First-principles data

orthorhombic Ti3CO2 [Fddd, orthorhombic] was studied in r2SCAN, where its conventional cell volume (96 atoms) equals 953.3 Å³.
olivine-type cadmium orthogermanate was studied in r2SCAN, where its volume of the unit cell equals 385.0 Å³ and its number of atoms in the cell equals 28.
CdHgSe2 [Cm] was studied in PET-MAD-S 1.6 (machine-learned potential), where its conventional cell volume (16 atoms) equals 469.2 Å³ and its volume per atom equals 29.33 Å³.
monoclinic SnCuPd2 [P21/m, monoclinic] was studied in PET-MAD-S 1.6 (machine-learned potential), where its unit-cell volume (8 atoms) equals 124.0 Å³.